Simulation summary

| Formula | Symmetry | Case | experimental value | Theory | Remark | Result |
|---|---|---|---|---|---|---|
| cuprite (dicopper oxide) | - | - | band gap = 2.1 eV (298 K) | PBE+D3 | - | computed direct gap E_g,dir 0.565 eV |
| RbBaGaThTe5 | No. 36 | - | - | HSE06 | - | computed energy gap 1.3 eV |
| HfIrGe | P-62m | - | - | r2SCAN | - | net spin moment 0.0 μ_B/atom |
| SnPb2S2Se | No. 139 | - | - | PET-OMAD-S (machine-learned potential) | - | lowest zone-center optical phonon frequency (negative if imaginary) 29.92 cm-1 |
| BaFeCuH6 | F-43m | - | - | r2SCAN | - | crystal density 4.30 g/cm³; energy relative to competing phases 278 meV/atom; cohesive energy 2.73 eV atom⁻¹; DOS at E_F 0.14 per eV per atom |
| Al2Cu | No. 71 | - | Al2Cu (Al2Cu type, I4/mcm): band gap = 0 eV (a metal, no gap) | rVV10 | - | computed energy gap 0.0 eV |
| LiRhO2 | R-3m | - | - | PBEsol | - | lowest zone-center optical phonon frequency (negative if imaginary) -204.1 cm-1 |
| BP, doped with 10^18 cm⁻³ Be, grown at 1100 °C with anion share 0.5 | - | - | - | VASP (PBEsol) | in holes, at the solubility limit | log10 of the doping limit per cubic centimeter 19.55 |
| ilmenite-type lithium metatantalate | - | - | LiTaO3 (R3c): band gap = 4.7 eV | GLLB-SC | - | computed energy gap 7.1 eV |
| NaAlSi | No. 129 | (001)-plane biaxial strain: +2% | - | PBEsol | - | N(E) within ~0.2 eV of E_F 0.141 states/eV per atom; polarization-averaged intraband plasma energy 2.184 eV; intraband plasma frequency ω_p (E ∥ ab) 2.657 eV; bare c-axis plasma frequency ω_p,c 0.434 eV; directionally averaged resistivity–mean free path product 50.46 10⁻¹⁶ Ω m²; basal-plane ρλ 34.34 10⁻¹⁶ Ω m² |
| YBe2C2 | No. 164 | - | - | r2SCAN | - | crystal density 4.12 g/cm³; energy relative to competing phases 200 meV/atom; cohesive energy 5.55 eV atom⁻¹; DOS at E_F 0.37 per eV per atom |
| TiSnO3Te | No. 148 | - | - | r2SCAN | - | net spin moment 0.0 μ_B/atom |
| delafossite CuGaO2 | R-3m | temperature: 300 | - | Boltzmann equation in PBEsol | - | mean phonon contribution to the thermal conductivity κ_ph (300 K, PBEsol) 26.8 W/m·K |
| Sr2NbN3 | Cmc21 | - | - | r2SCAN | - | crystal density 4.57 g/cm³; energy relative to competing phases -200 meV/atom; cohesive energy 5.35 eV atom⁻¹ |
| Hf2TiSb | No. 121 | - | - | r2SCAN | - | crystal density 10.41 g/cm³; energy relative to competing phases 82 meV/atom; cohesive energy 5.36 eV atom⁻¹; DOS at E_F 0.79 per eV per atom |
| cobalt(III) oxyhydroxide | No. 31 | - | - | r2SCAN+U | - | modulus of elasticity in shear 154.4 GPa; E 378 GPa |